formula & symmetry & theory & result \\
\hline
trigonal Ba2H6Mg & P-3m1 & r2SCAN & m_h* (ab plane) 1.8 m₀; hole effective mass along the c axis 0.58 m₀ \\
monoclinic Cu2Nb8O21 & C2/m & r2SCAN & E above hull 12 meV/atom; cohesive energy (E_coh) 6.48 eV/atom; ρ 5.87 g/cc \\